Calculated properties

PtNi (P213)
functional: PET-OMat-S (machine-learned potential)
unit cell volume (Z = 4): 109.8 Å³